We ran r2SCAN+rVV10 on F4̄3m InSb(111)A/Fm3̄m HfO₂(111) and found that its work of separation is 0.42 J/m² and its shortest distance across is 2.39 Å.

When P3̄m1 SrMg₂Bi₂(0001)/R3̄ CaSnO₃(0001) is calculated with r2SCAN+rVV10, the work of separation is 1.07 J/m² and the shortest distance across is 2.01 Å.

When In(101)/Ta-terminated TaN(0001) (ε-TaN type) is calculated with r2SCAN+rVV10, the work of separation is 3.52 J/m², the work of adhesion (at most twice the metal's surface energy) is 1.03 J/m², the contact angle is 0 degrees and the spacing is 2.08 Å.

We ran r2SCAN+rVV10 on Fd3̄m Si(100)/I4/mmm Ba₂ZnN₂(001) and found that its work of separation is 0.915 J/m², its shortest distance across is 3.44 Å and its interface dipole is 2.86 eV.

When P-6m2 GaSe(0001) on P-3m1 La2O3(0001) is calculated with r2SCAN+rVV10, the work of separation is 0.422 J/m², the shortest distance across is 3.38 Å and the interface dipole is -0.151 eV.

We ran r2SCAN+rVV10 on P6₃/mmc BN(0001)/Pnma SnS(100) and found that its work of separation is 0.32 J/m², its shortest distance across is 3.50 Å and its interface dipole is -0.29 eV.

When Fm3̄m VN(100)/R3̄m RbErS₂(0001) is calculated with r2SCAN+rVV10 (remark: this method failed a lab check: work of separation), the work of separation is 0.295 J/m².

We ran r2SCAN+rVV10 on P41212 SiO2(101) on R-3m Ca2PI(0001) and found that its work of separation is 1.48 J/m², its shortest distance across is 2.15 Å and its interface dipole is 1.89 eV.

We ran r2SCAN+rVV10 on P6/mmm TiB₂(101̄1)/Fm3̄m Al(100) and found that its work of separation is 2.90 J/m², its shortest distance across is 2.11 Å and its contact potential is 0.302 eV.

When P2₁/m ZrSe₃(001)/Fd3̄m Ge(100) is calculated with r2SCAN+rVV10, the work of separation is 0.633 J/m², the shortest distance across is 2.43 Å and the interface dipole is 0.575 eV.

When Fm3̄m NbN(100)/Fm3̄m BaS(100), fit 2 is calculated with r2SCAN+rVV10 (remark: this method failed a lab check: work of separation), the work of separation is 0.714 J/m².

We ran r2SCAN+rVV10 on Pt(111)/rutile-structured IrO₂(100) and found that its work of separation is 2.26 J/m², its work of adhesion (at most twice the metal's surface energy) is 2.26 J/m² and its spacing is 1.86 Å.

When I4/mmm In(101)/I4̄ Zr₃Te(110) is calculated with r2SCAN+rVV10, the work of separation is 3.04 J/m², the shortest distance across is 2.98 Å and the contact potential is 0.494 eV.

When F-43m AlP(110) on Fm-3m UN2(110) is calculated with r2SCAN+rVV10, the work of separation is 2.24 J/m², the shortest distance across is 1.88 Å and the interface dipole is 2.22 eV.

When In(101)/Mn5Si3-structured Ti₅Si₃(101̄0) is calculated with r2SCAN+rVV10, the work of separation is 1.82 J/m², the work of adhesion (at most twice the metal's surface energy) is 1.03 J/m², the contact angle is 0 degrees and the spacing is 2.05 Å.

We ran r2SCAN+rVV10 on Ag(111)/B-type pentoxide-structured Nb₂O₅(111) (remark: this method failed a lab check: a work of adhesion's change between two substrates) and found that its work of separation is 0.62 J/m², its work of adhesion (at most twice the metal's surface energy) is 0.62 J/m² and its contact angle is 120 degrees.

When P4̄2₁c Pd₄S(001)/Pnna GeAsSe(001) is calculated with r2SCAN+rVV10 (remark: this method failed a lab check: work of separation), the work of separation is 1.69 J/m².

When R-3m GeSb2Te4(0001) on Fm-3m LaP(100) is calculated with r2SCAN+rVV10, the work of separation is 0.49 J/m², the shortest distance across is 3.32 Å and the interface dipole is 0.46 eV.

When P-4m2 InGaAs2(112) [zincblende (110)] on R-3m CuAlO2(01-12) is calculated with r2SCAN+rVV10, the work of separation is 0.801 J/m², the shortest distance across is 2.16 Å and the interface dipole is 0.468 eV.

When P6₃/mmc NbSe₂(0001)/F4̄3m TiPtGe(110) is calculated with r2SCAN+rVV10 (remark: this method failed a lab check: work of separation), the work of separation is 1.74 J/m².

When Al(001)/aluminium diboride-structured ScB₂(101̄1) is calculated with r2SCAN+rVV10, the work of separation is 2.69 J/m², the work of adhesion (at most twice the metal's surface energy) is 2.39 J/m², the contact angle is 0 degrees and the spacing is 1.75 Å.

When Pbcn CaNb₂O₆(100)/P4̄m2 AlGaAs₂(100) [zincblende (110)], fit 2 is calculated with r2SCAN+rVV10, the work of separation is 0.639 J/m², the shortest distance across is 1.78 Å and the interface dipole is -2.52 eV.

We ran r2SCAN+rVV10 on P3̄m1 Ge₂As₂Te₅(0001)/P4₁2₁2 SiO₂(001) and found that its work of separation is 0.86 J/m², its shortest distance across is 2.48 Å and its interface dipole is -2.73 eV.

We ran r2SCAN+rVV10 on Fm3̄m RbI(100)/P4̄m2 Ga₂AsP(100) [zincblende (110)] and found that its work of separation is 0.23 J/m², its shortest distance across is 2.76 Å and its interface dipole is -0.79 eV.

When Fm3̄m YN(100)/Cmce P(010) is calculated with r2SCAN+rVV10, the work of separation is 0.63 J/m², the shortest distance across is 3.16 Å and the interface dipole is -1.15 eV.

When P6̄m2 WC(101̄0)/Fm3̄m Rh(110) is calculated with r2SCAN+rVV10, the work of separation is 4.68 J/m², the shortest distance across is 1.94 Å and the contact potential is 0.922 eV.

When I4/mmm ZrAl₃(001)/Fm3̄m ErAs(100) is calculated with r2SCAN+rVV10, the work of separation is 2.17 J/m², the shortest distance across is 2.71 Å and the contact potential is 0.126 eV.

When P6₃/mmc InSe(0001)/R3m MoS₂(0001) is calculated with r2SCAN+rVV10, the work of separation is 0.24 J/m², the shortest distance across is 3.38 Å and the interface dipole is 0.03 eV.

When Pm3̄m YZn(110)/F4̄3m GaAs(110) is calculated with r2SCAN+rVV10 (remark: this method failed a lab check: work of separation), the work of separation is 1.89 J/m².

We ran r2SCAN+rVV10 on P6₃/mmc Zn(0001)/Fm3̄m BaSe(100) (remark: this method failed a lab check: work of separation) and found that its work of separation is 0.68 J/m².

We ran r2SCAN+rVV10 on P6₃/mmc Na₃Sb(101̄0)/Pnma SrCaSn(100) and found that its work of separation is 0.780 J/m², its shortest distance across is 3.09 Å and its interface dipole is -0.303 eV.

When P4/nmm ZrS(001)/Fm3̄m Au(111) is calculated with r2SCAN+rVV10, the work of separation is 1.07 J/m², the shortest distance across is 2.72 Å and the contact potential is -1.93 eV.